DFT results

triclinic GeAs₂O₄F₂ (P1̄) was studied in DFT-PBE, where its total spin moment equals 0.00 μB/formula unit.
rhombohedral BiRbS₂ (R3̄m) was studied in DFT-HSE06, where its total spin moment equals 0.00 μB/formula unit.
Within DFT-r2SCAN, monoclinic HfGa₂O₅ (C2/c) is found to have a total spin moment of 0.00 μB/formula unit.
Within PBE0, cubic cadmium hexafluorozirconate (Fm3̄m) is found to have a total spin moment of 0.00 μB/formula unit.
RbSr(CO3)F (P-6m2) was studied in DFT-r2SCAN, where its total spin moment equals 0.00 μB/formula unit.
rhombohedral Cu₃NaO₂ (R3̄m) was studied in r²SCAN+U, where its total spin moment equals 0.00 μB/formula unit.
orthorhombic CdAg₂GeS₄ (Pna2₁) was studied in DFT-r2SCAN, where its total spin moment equals 0.00 μB/formula unit.
Within PBEsol+SOC, tetragonal Zn₂NiCo (P4/mmm) (remark: other calculations of this phase find no net moment) is found to have a total spin moment of 0.94 μB/formula unit.